Simulation summary

1. Mg2VPt9 (space group P4/mmm): r²SCAN N(EF) including spin-orbit coupling 0.87 per eV per atom, cohesive energy per atom with spin-orbit coupling (SOC) 5.12 eV atom⁻¹
2. Ba2MgAg4Sn3 (space group P-4m2): r²SCAN N(EF) including spin-orbit coupling 0.40 per eV per atom